Cd2Zn6S5Se3 [P3m1], neutral Zn interstitial, supercell size: 48 atoms, reference: pure elements by DFT-r2SCAN (remark: doubtful: the cells may differ in a second way, such as a distortion that only some of them made, so their differences needn't come from the stated change) -> ΔEf 3.0 eV
La3ZnO [Imma], neutral Zn vacancy, 30-atom cell, from the pure elements by PET-OMat-S (machine-learned potential) -> ΔEf 1.7 eV
Y3Ir2Pd [Cmmm], neutral Ir vacancy, supercell size: 24 atoms, reference: pure elements by optB88-vdW (remark: doubtful: it includes the strain energy of another functional's geometry) -> ΔEf 1.6 eV
double perovskite Sr2NiMoO6 [I4/m], neutral Sr vacancy, Sr-rich conditions by r²SCAN+U -> ΔEf 8.9 eV
CoAl3 [P6_3/mmc], neutral Al-on-Co antisite defect, Al-rich case, periodic cell with 32 atoms by OFR2 (remark: doubtful: it includes the strain energy of another functional's geometry) -> ΔEf 2.3 eV
Mn2Co3Al [Cmmm], neutral Co vacancy, 2c site (0.5, 0, 0.5), under Co-rich conditions by DFT-r2SCAN -> ΔEf 1.8 eV
KTaO3 [C2/c], neutral Ta vacancy (4-fold site), supercell size: 40 atoms, reference: pure elements by DFT-r2SCAN -> ΔEf 12.2 eV
HgCd2Se3 [Cc], neutral Se vacancy, site 4a at 0.37 0.42 0.12, Se-rich by r²SCAN+rVV10 -> ΔEf 2.0 eV
HgZn2Te3 [Cm], neutral Zn vacancy, supercell size: 30 atoms, reference: pure elements by DFT-PBEsol (remark: doubtful) -> ΔEf 1.9 eV
RhCo6Pt [P4/mmm], neutral Pt vacancy, supercell size: 32 atoms, reference: pure elements by MACE-MPA-0 (machine-learned potential) -> ΔEf 2.3 eV
TlAgMg3Te5 [P1], neutral Ag vacancy, Ag-rich by r²SCAN+rVV10 -> ΔEf 1.1 eV
RhCu2In [I-4m2], neutral Cu-on-Rh antisite, 32-atom cell, from the pure elements by DFT-r2SCAN -> ΔEf 0.7 eV